Al₁₇O₂₁N₃ [#1], sulfur substitutional on nitrogen (S_N), site 1a at 0.48 0.24 0.51, in the growth that favours it most | r2SCAN with HSE06 band edges (remark: further charges may be stable) | formation energy with Fermi level at valence band top (charge -1): 8.71 eV
SrSiN₂ [#14], phosphorus substitutional on silicon (P_Si), in the growth that favours it most | r2SCAN with HSE06 band edges (remark: further charges may be stable) | formation energy with Fermi level at valence band top (charge +1): -1.71 eV | formation energy with Fermi level at valence band top (charge -1): 4.50 eV